Calculated properties

Rb3K3Sn2O3I4 in P-3m1, Te on I's site by r2SCAN+rVV10, against HSE06's band edges => acceptor transition level of the dopant relative to the valence-band maximum 1.09 eV, deepest defect transition level, from the nearer of the VBM and CBM 1.09 eV